When Ni6Pt4CoFe3 (Pm, no. 6) is calculated with DFT-PBEsol, the average distance from Co to its 12 nearest neighbors is 2.581 Å and the average distance from Fe to its 12 nearest neighbors is 2.588 Å.